Calculated properties

When Li₇Cr₅O₁₂ (space group #12) is calculated with PBE+U (remark: another spin order may be lower), the net moment is 13.01 μB per formula unit.